First-principles data

| Crystal | Symmetry | System | Method | E$_{vac}$ − E$_F$ [eV] |
|---|---|---|---|---|
| Mn6GeSi | P4/mmm | (112) surface | r²SCAN | 4.48 |
| (10$\bar{1}$0) CeNiZn surface | P$\bar{6}$2m | film thickness 5.9 Å | PBEsol+SOC | 2.80 |
| (0 1 0) B$_4$ReY surface | Pbam | - | r²SCAN | 4.16 |
| Sc2Pt4AlGe | Amm2 | (010) surface, 5.3 Å film | GGA-PBEsol | 4.15 |
| LaAu2ZnGa2 | P-3m1 | (11-20) surface, 8.8 Å film | HSE | 3.96 |
| (1 1 0) Cr$_3$W surface | Fm$\bar{3}$m | film thickness 4.1 Å | GGA-PBEsol | 4.72 |
| (0 1 0) CuSc$_3$ surface | Immm | film thickness 7.1 Å | LDA | 3.54 |
| BaPdSn3 | I4mm | (112) surface, ending in Sn over BaSn2 | r²SCAN | 3.76 |
| (1 1 1) EuNi$_2$P$_4$ surface | Fddd | Eu termination above 2 P | r²SCAN | 3.53 |
| (1 1 0) CoPt$_8$ surface | I4/mmm | - | r²SCAN | 5.62 |
| (1 0 0) Au$_6$In$_2$Sn surface | C2/m | film thickness 6.5 Å | GGA-PBEsol | 4.37 |
| Hf3Ni7 | P-1 | (011) surface, no spin | r²SCAN | 3.23 |